crystal  space group  case  functional  remark  E_f [eV]
ordered Cd0.5Zn0.5Te  #160  Te_Cd⁰ defect (site 4 of 4), 48-atom supercell, referenced to the pure elements  PBEsol+D3(BJ)  doubtful: it includes the strain energy of another functional's geometry  2.04
AgSbSe3  #12  Se_Ag⁰ defect, 30-atom supercell, referenced to the pure elements  PET-OMat-S (machine-learned potential)  -  0.67
BiInSe3  R3m  neutral Se vacancy, Se-rich  HSE06+D3  -  1.93
LaSc3Al8  #156  V_Sc⁰ defect (next to 12 Al, 1 La and 3 Sc), 36-atom supercell, referenced to the pure elements  DFT (LDA)  doubtful: it includes the strain energy of another functional's geometry  2.79
YCuSe2  #14  V_Cu⁰ defect, 32-atom supercell, referenced to the pure elements  vdW-DF2  doubtful: it includes the strain energy of another functional's geometry  -0.12
Heusler Co2MnGa  -  V_Co⁰ defect, Co-rich growth conditions  DFT (r2SCAN)  -  1.02
defect chalcopyrite cobalt thiogallate  -  V_Ga⁰ defect, Ga-rich growth conditions, 2c site at fractional coordinates (0, 0.5, 0.25)  DFT (r2SCAN)  -  4.14
Ba2Si3O8 (dibarium trisilicate)  #4  V_O⁰ defect, Wyckoff position 2a at (0.5, 0.36, 0.71), O-rich limit  DFT (r2SCAN)  -  5.47
Zr6RhAl2  P-62m  neutral Al vacancy, 27-atom cell, from the pure elements  DFT (PBEsol)  doubtful  2.79
YbAgO2  #166  O_i⁰ defect, 28-atom supercell, referenced to the pure elements  DFT (PBEsol)  -  0.40
titanium silicon carbide MAX phase  -  V_C⁰ defect, C-rich growth conditions  DFT (r2SCAN)  -  2.61
Sc2InN3  Pmmm  neutral In vacancy, 24-atom cell, from the pure elements  PET-OMat-S+D3(BJ) (machine-learned potential)  -  4.72
Sr2Zn2As3  C2/m  neutral Zn vacancy, site 4i at 0.46 0 0.19, Zn-rich  DFT (r2SCAN)  -  1.00
In5GaN6  #3  H_i⁰ defect, 24-atom supercell, referenced to the pure elements  vdW-DF  doubtful: it includes the strain energy of another functional's geometry  1.44
AgGa7  #225  H_i⁰ defect, in the silver-rich limit, using a cell of 32 atoms  DFT (LDA)  doubtful: it includes the strain energy of another functional's geometry  0.49
Ti2MoC2Si  #186  V_C⁰ defect (next to 6 Ti), 48-atom supercell, referenced to the pure elements  DFT (PBEsol)  -  1.94
SnB2TiO6  R-3  neutral B vacancy, 40-atom cell, from the pure elements  mBEEF  doubtful: it includes the strain energy of another functional's geometry  5.31
MnCo2Si  P4/mmm  neutral Si vacancy, 32-atom cell, from the pure elements  DFT (r2SCAN)  -  4.11
CaMg8Rh4  #12  B_i⁰ defect, 26-atom supercell, referenced to the pure elements  r2SCAN+D3(BJ)  doubtful: it includes the strain energy of another functional's geometry  0.52
La3Au4Al4  #71  V_Al⁰ defect, Al-rich growth conditions  DFT (r2SCAN)  -  1.17
CaMg2Al2N4  #8  V_Mg⁰ defect (3-fold site), 27-atom supercell, referenced to the pure elements  DFT (PBEsol)  -  5.29
LaNiBN  #129  V_Ni⁰ defect, Ni-rich growth conditions  DFT (r2SCAN)  -  1.41
SrSnO3 (strontium stannate)  #74  V_Sr⁰ defect, Sr-rich growth conditions  DFT (r2SCAN)  Another defect let the crystal relax to a form that is 3 meV per atom lower, so the crystal is unstable at 0 K, and these numbers are for the undistorted form  10.01
BiGaTeO6  P312  neutral O vacancy, O-rich  DFT (r2SCAN)  -  2.75
La2Zn2Al3  P21/m  neutral Zn vacancy, 28-atom cell, from the pure elements  OFR2  doubtful: it includes the strain energy of another functional's geometry  1.40
V5Mn6Al  #71  Vac_Mn⁰ defect (next to 2 Al, 6 Mn and 6 V), 24-atom supercell, referenced to the pure elements  DFT (r2SCAN)  doubtful  2.42
Mo5Ag  #12  Ag_Mo⁰ defect (site 3 of 3), in the silver-rich limit, using a cell of 36 atoms  PET-OMat-S (machine-learned potential)  -  1.41
CuAu4  R-3m  neutral Cu vacancy, Cu-rich  DFT (r2SCAN)  -  0.55
FeGe2  I4/mcm  neutral Ge vacancy, Ge-rich  DFT (r2SCAN)  -  1.21
Hf2PdAg3  #99  V_Ag⁰ defect (next to 4 Ag, 5 Hf and 1 Pd), 24-atom supercell, referenced to the pure elements  r2SCAN+SOC  -  1.40
KHBr2  #194  V_Br⁰ defect, 32-atom supercell, referenced to the pure elements  DFT (r2SCAN)  -  3.45
orthorhombic Ruddlesden–Popper La4310  #64  V_O⁰ defect, Wyckoff position 8f (0, 0.07, 0.94), in the O-rich limit  r2SCAN+U  -  2.04